DFT results

zirconium titanium lead oxide ZrTiPbO2 in Cmcm by LDA (VWN) => density of states within about 0.4 eV of the Fermi level 0.687 states/eV per atom, spin polarisation near the Fermi level 26.56 %, largest spin moment on one atom 0.534 μB